Computed values

Compound & Method & Interface energy [J/m²] \\
\hline
RhSi/InAlP$_2$(110) & r²SCAN & 1.14 \\
Pt$_7$Cu/Si(111) & r²SCAN & -3.80 \\
RuAl/6H-SiC(000$\bar{1}$) & r²SCAN & 2.19 \\
GdSi on β-Ga2O3(100) & r²SCAN & -2.90 \\
ZrVSi/GaP(110) & r²SCAN & -0.16 \\
MoSi$_2$/Si(100), with Pd segregated at the interface & r²SCAN & 1.44 \\
V$_3$Si/In$_2$AsP(001) & r²SCAN & 0.862 \\
Au/CdSe(000$\bar{1}$) & r²SCAN & 0.56 \\
YB$_{12}$/ZnO(0001) & r²SCAN & -3.08 \\
ZrIr$_3$/GaSb(110) & r²SCAN & 0.58 \\
α-FeSi$_2$/H-terminated diamond(110) & r²SCAN & 1.29 \\
YGe/diamond(110) & r²SCAN & 3.72 \\
α-FeSi$_2$/CdSe(000$\bar{1}$) & r²SCAN & 1.63 \\
VPd3 on GaSb(001) & r²SCAN & -0.12 \\
HfGa2 on Si(001) & r²SCAN & 1.02 \\
ZrZn/ZnO(0001) & r²SCAN & -1.93 \\
Tb/GaN(10$\bar{1}$0) & r²SCAN & -2.24 \\
Ru/CdTe(110) & r²SCAN & 1.84 \\
IrGe/GaN(000$\bar{1}$) & r²SCAN & 1.57 \\
Sn$_4$As$_3$/AlN(0001) & r²SCAN & 1.53 \\
Sc$_3$In/4H-SiC(0001) & r²SCAN & 0.50 \\
CaGe on SiGe(001) & r²SCAN & 0.654 \\
AuAl2 on Si(111) & r²SCAN & 0.81 \\
K/ZnS(001) & r²SCAN & -1.58 \\
TiPdGe on H-terminated diamond(111) & r²SCAN & 0.63 \\
Y2C on ZnO(0001) & r²SCAN & -7.80 \\
TiN/GaN(0001) & r²SCAN & 1.15 \\
Mo$_3$Si/AlGaAs$_2$(001) & r²SCAN & 1.40 \\
La on InAlAs2(001) & r²SCAN & -3.50 \\
ZrCr$_2$/InAlP$_2$(110) & r²SCAN & -0.48 \\
ScRh/BP(001) & r²SCAN & 0.83 \\
V$_3$Pd/AlSb(001) & r²SCAN & 0.83 \\